DFT results

Compound & Symmetry & Functional & ρ × λ (worst axis) [×10⁻¹⁶ Ω m²] \\
\hline
AuTaS$_{2}$ & #194 & DFT-r2SCAN & 165 \\